Simulation summary

| Crystal | Symmetry | System | Theory | Remark | Result |
|---|---|---|---|---|---|
| Mg₂BaN₂ | P3̄m1 | - | r2SCANh | - | V/N 16 Å3/atom |
| ZrHfSe₄ | - | isolated sheet | HSE06 | - | VBM depth below vacuum 6.0 eV |
| NaYCdO3 | C2/m | - | HSE06 | - | computed VBM–CBM gap 3.7 eV |
| TcSBr | I4̄m2 | - | r2SCAN+rVV10 | - | V/N 21 Å3/atom |
| YScGaN3 | P3m1 | - | PBEsol on HSE06 bands + SOC | - | orientation-averaged electron mobility at 300 K 305.0 cm2/V·s; mobility of electrons within the basal plane at T = 300 K 305.2 cm2/V·s; electron mobility parallel to c at 300 K 304.5 cm2/V·s; electron mobility μn (avg. in strained plane, T = 300 K) 305.2 cm2/V·s; μn (300 K, normal to strain plane) 304.5 cm2/V·s; μh (300 K, directional average) 149.6 cm2/V·s |
| AgSrF₄ | I4/mcm | - | r2SCAN | - | calculated density 4.89 g cm⁻³; crystal binding energy relative to isolated atoms 4.16 eV/atom |
| PbCs₂F₆ | P3̄m1 | - | r2SCAN | without LO-TO splitting | top zone-centre optical mode 500 cm^-1 |
| CoMo₂B₂ | P4/mbm | - | r2SCAN | the magnetic order is undecided | maximum local magnetic moment 1.23 μB; volume magnetization μ0M 0.00 T; magnitude of the spin polarization at the Fermi level 0.0 %; FM stabilisation energy against the most favourable competing order -3 meV per magnetic atom |
| Au₃Cs₃As₂ | R3̄m | - | r2SCAN | - | computed VBM–CBM gap 1.6 eV |
| Ir₄LaB₄ | P4₂/nmc | NSP calculation | r2SCAN | - | calculated density 14.18 g cm⁻³; crystal binding energy relative to isolated atoms 6.86 eV/atom; DOS(EF) 0.37 per eV per atom |
| NaCs₂SbCl₆ double perovskite | Fm3̄m | - | r2SCAN+rVV10 | - | calculated density 3.40 g cm⁻³; decomposition energy (negative if stable) -4 meV/atom; crystal binding energy relative to isolated atoms 3.20 eV/atom |
| Al₂IrRh | P4/mmm | - | r2SCAN | - | C13 175.8 GPa; C33 342.9 GPa; C44 132.0 GPa; Poisson's ratio (Voigt–Reuss–Hill average) 0.291; longitudinal acoustic velocity (polycrystalline average) 5.930 km s⁻¹; aggregate shear-wave velocity VS 3.220 km s⁻¹ |